Simulation summary

Crystal & Space group & Theory & Result \\
\hline
Sc5Hf3N8 & R-3m & DFT-r2SCAN & unscreened plasma frequency 6.22 eV; Fermi-surface rms average of v$_{F}$ 9.71 ×10⁵ m/s; interconnect figure of merit ρλ 12.5 ×10⁻¹⁶ Ω m²; minimum plasma energy ħω_p 6.22 eV; maximum Drude plasma frequency 6.22 eV; electrical resistivity times electron mean free path (ρ·λ) for transport along the best axis 12.5 ×10⁻¹⁶ Ω m² \\
In$_{5}$Sn$_{2}$ & C2/m & DFT-r2SCAN & unscreened plasma frequency 8.46 eV; Fermi-surface rms average of v$_{F}$ 13.3 ×10⁵ m/s; interconnect figure of merit ρλ 9.51 ×10⁻¹⁶ Ω m²; minimum plasma energy ħω_p 8.16 eV; maximum Drude plasma frequency 8.81 eV; electrical resistivity times electron mean free path (ρ·λ) for transport along the best axis 8.86 ×10⁻¹⁶ Ω m² \\
YPd$_{2}$Ga & P6$_{3}$/mmc & DFT-r2SCAN & unscreened plasma frequency 5.21 eV; Fermi-surface rms average of v$_{F}$ 6.00 ×10⁵ m/s; interconnect figure of merit ρλ 11.8 ×10⁻¹⁶ Ω m²; minimum plasma energy ħω_p 4.22 eV; maximum Drude plasma frequency 5.64 eV; electrical resistivity times electron mean free path (ρ·λ) for transport along the best axis 10.4 ×10⁻¹⁶ Ω m² \\
AgZn$_{4}$Al$_{5}$ & C2/m & DFT-r2SCAN & unscreened plasma frequency 9.81 eV; Fermi-surface rms average of v$_{F}$ 14.0 ×10⁵ m/s; interconnect figure of merit ρλ 7.41 ×10⁻¹⁶ Ω m²; minimum plasma energy ħω_p 9.21 eV; maximum Drude plasma frequency 10.41 eV; electrical resistivity times electron mean free path (ρ·λ) for transport along the best axis 6.66 ×10⁻¹⁶ Ω m² \\
ordered Zr$_{0.75}$Ti$_{0.25}$N & Pm-3m & DFT-r2SCAN & unscreened plasma frequency 6.95 eV; Fermi-surface rms average of v$_{F}$ 7.46 ×10⁵ m/s; interconnect figure of merit ρλ 7.96 ×10⁻¹⁶ Ω m² \\
SrCu5P3 & Cmcm & DFT-r2SCAN & unscreened plasma frequency 3.43 eV; Fermi-surface rms average of v$_{F}$ 4.44 ×10⁵ m/s; interconnect figure of merit ρλ 19.9 ×10⁻¹⁶ Ω m²; minimum plasma energy ħω_p 2.21 eV; maximum Drude plasma frequency 4.32 eV; electrical resistivity times electron mean free path (ρ·λ) for transport along the best axis 12.7 ×10⁻¹⁶ Ω m² \\
ErSi2 & P6/mmm & DFT-r2SCAN & unscreened plasma frequency 7.28 eV; Fermi-surface rms average of v$_{F}$ 7.86 ×10⁵ m/s; interconnect figure of merit ρλ 7.88 ×10⁻¹⁶ Ω m²; minimum plasma energy ħω_p 5.64 eV; maximum Drude plasma frequency 7.97 eV; electrical resistivity times electron mean free path (ρ·λ) for transport along the best axis 6.76 ×10⁻¹⁶ Ω m² \\
YZrIn$_{2}$ & Pmmm & DFT-r2SCAN & unscreened plasma frequency 3.73 eV; Fermi-surface rms average of v$_{F}$ 5.02 ×10⁵ m/s; interconnect figure of merit ρλ 19.6 ×10⁻¹⁶ Ω m²; minimum plasma energy ħω_p 2.83 eV; maximum Drude plasma frequency 4.38 eV; electrical resistivity times electron mean free path (ρ·λ) for transport along the best axis 13.9 ×10⁻¹⁶ Ω m² \\